Simulation summary

LDA gives Sr2HfSnO6 (I4/m) a volume of the conventional unit cell (20 atoms) of 260.7 Å³ and a volume per atom of 13.04 Å³.
r²SCAN+U gives BeNiMnO₄ (#62) a conventional cell volume of 244.7 Å³, a number of atoms in the cell of 28 and a volume per atom of 8.740 Å³.
PBEsol+D3 gives Ba₂Zn₃As₂O₂ (#139) a unit cell volume of 327.5 Å³ and a number of atoms in the cell of 18.
r²SCAN gives Ga₂BAs₃ (#119) a volume of the conventional unit cell (12 atoms) of 234.2 Å³.
LAK predicts that phenacite-type Ge₃N₄ has a conventional cell volume (14 atoms) of 175.7 Å³.
LDA predicts that Se (R-3m) has a volume of the unit cell (hexagonal axes, 6 atoms) of 128.1 Å³.
PET-OMat-S (machine-learned potential) gives BaMgSe₂ (#63) a unit cell volume (16 atoms) of 486.9 Å³.
GGA-PBE predicts that Mn₃GaC (#166) has a volume of the unit cell (hexagonal axes) of 168.3 Å³ and a number of formula units Z of 3.
r²SCAN+U+rVV10 predicts that In₂MoO₆ (#150) has a conventional cell volume (Z = 3) of 326.7 Å³.
r²SCAN predicts that Ge5Si3 (P-4m2) has a unit-cell volume (8 atoms) of 173.8 Å³.
r²SCAN+D3(BJ) gives AlGa₂P₃Ge₃S₃ (#157) a unit cell volume of 262.6 Å³ and a number of formula units Z of 1.
optB86b-vdW predicts that β-MoSi₂ has a unit cell volume (Z = 3) of 121.3 Å³ and a volume per atom of 13.47 Å³.
r²SCAN gives Rb₂LiInCl₆ (#166) a conventional cell volume (hexagonal axes) of 1598 Å³, a number of formula units Z of 6 and a volume per atom of 26.64 Å³.
SCAN+rVV10 gives ScBiSb2Te6 (R3m) a unit cell volume (hexagonal axes, 30 atoms) of 970.2 Å³.
r²SCAN gives Au₂SnS₂ (#14) a cell volume V (Z = 4) of 540.8 Å³.
r²SCAN predicts that MnScHf₃N₅ (#156) has a cell volume V (Z = 1) of 118.0 Å³.